First-principles data

* Mg4TiNb3N8 [R-3m]: DFT-r2SCAN G-modulus 160 GPa, Young's modulus of elasticity 387 GPa, negative ratio of transverse to axial strain 0.21, density 5.41 g/cm^3, K 223 GPa, universal anisotropy index (5G_V/GR + KV/KR − 6) 0.17
* Li5MgPb3 [P63/mcm]: DFT-r2SCAN G-modulus 18 GPa, Young's modulus of elasticity 44 GPa
* BaHf4N6 [P21/m]: DFT-r2SCAN G-modulus 54 GPa, Young's modulus of elasticity 144 GPa
* Hf3Nb2Ga3 [P63/mcm]: DFT-r2SCAN G-modulus 92 GPa, Young's modulus of elasticity 228 GPa
* Cu2MnGeS4 [Pmn21]: DFT-r2SCAN G-modulus 29.6 GPa, Young's modulus of elasticity 78.7 GPa, negative ratio of transverse to axial strain 0.33, density 4.18 g/cm^3, K 77.0 GPa, universal anisotropy index (5G_V/GR + KV/KR − 6) 0.23 [measured: density = 4.0999 g/cm³ (orthorhombic, X-ray density)]
* Ti3Ta3Pt2 [R32]: DFT-r2SCAN G-modulus 109 GPa, Young's modulus of elasticity 279 GPa, negative ratio of transverse to axial strain 0.28, density 13.6 g/cm^3, K 209 GPa, universal anisotropy index (5G_V/GR + KV/KR − 6) 0.26
* Ca2Au3Ga2 [Cmcm]: DFT-r2SCAN G-modulus 21 GPa, Young's modulus of elasticity 58 GPa
* Nb6OsPd [Pm-3]: DFT-r2SCAN G-modulus 92 GPa, Young's modulus of elasticity 242 GPa
* W5Pt3 [Cmmm]: DFT-r2SCAN G-modulus 141 GPa, Young's modulus of elasticity 368 GPa, negative ratio of transverse to axial strain 0.31, density 20.2 g/cm^3, K 319 GPa, universal anisotropy index (5G_V/GR + KV/KR − 6) 1.7
* Li6Mn15O32 [C2/m]: r2SCAN+U G-modulus 67 GPa, Young's modulus of elasticity 169 GPa
* Eu2SbI [R-3m]: DFT-r2SCAN G-modulus 17 GPa, Young's modulus of elasticity 42 GPa
* Pd2Cd3 [P4132]: r2SCAN+rVV10 G-modulus 21 GPa, Young's modulus of elasticity 61 GPa